First-principles data

monoclinic Ca₃Sb₄Sr₂ (P2₁/c), hole-type charge carriers
functional: r2SCAN with spin–orbit coupling
remark: The undoped crystal's own electrons and holes change the coefficient by 10 μV/K or more up to 10¹⁸ per cm³ at 300 K, up to 10²⁰ at 600 K and up to 10²⁰ at 900 K, and the second set's often at heavier doping and lower temperature too. Those values, of which some even have their sign reversed, hang on the gap, and on giving electrons and holes the same relaxation time. r2SCAN usually makes a gap too narrow. HSE06 gives these bands a gap of 0.52 eV
Seebeck coefficient S at room temperature and doping concentration 1e+18 cm⁻³: 344 μV/K
Seebeck coefficient S at room temperature and doping concentration 1e+19 cm⁻³: 319 μV/K
Seebeck coefficient S at room temperature and doping concentration 1e+20 cm⁻³: 153 μV/K
Seebeck coefficient S at room temperature and doping concentration 1e+21 cm⁻³: 55 μV/K

rhombohedral Te₈Ti₃V (R3̄m)
functional: vdW-DF-cx
net spin moment: 0.11 μ_B/atom